FeCo3 [Immm, No. 71]; r²SCAN; ρ_calc: 8.64 g/cm3; E_hull (compound itself excluded from the hull): 12 meV/atom; cohesive energy: 4.81 eV atom⁻¹; electronic DOS g(EF): 0.74 per eV per atom
Rh8Hg3Zn2Sn3 [Pm-3m, No. 221]; r²SCAN; ρ_calc: 12.50 g/cm3; cohesive energy: 3.88 eV atom⁻¹; electronic DOS g(EF): 0.21 per eV per atom
NaCu4Se3 [R-3m]; r²SCAN; ρ_calc: 5.88 g/cm3; E_hull (compound itself excluded from the hull): 24 meV/atom; cohesive energy: 3.42 eV atom⁻¹; electronic DOS g(EF): 0.48 per eV per atom
TlCa2SbSe4 [Cmmm, No. 65]; rev-vdW-DF2; ρ_calc: 5.52 g/cm3; E_hull (compound itself excluded from the hull): 18 meV/atom
LaGaAlH [I41md]; r²SCAN; ρ_calc: 5.48 g/cm3; E_hull (compound itself excluded from the hull): -26 meV/atom; cohesive energy: 3.84 eV atom⁻¹; electronic DOS g(EF): 0.01 per eV per atom
TiF3 [I41]; r2SCAN+U; ρ_calc: 1.98 g/cm3; E_hull (compound itself excluded from the hull): 131 meV/atom [expt.: TiF3 (hexagonal, R-3c): density = 2.98 g/cm³ (298 K)]
NaBI4 [Cmcm, No. 63]; r2SCAN+rVV10; ρ_calc: 4.07 g/cm3; E_hull (compound itself excluded from the hull): 79 meV/atom; cohesive energy: 2.68 eV atom⁻¹
TlCoMn3O8 [R-3m, No. 166]; r2SCAN+rVV10; ρ_calc: 5.05 g/cm3; E_hull (compound itself excluded from the hull): 30 meV/atom; cohesive energy: 4.89 eV atom⁻¹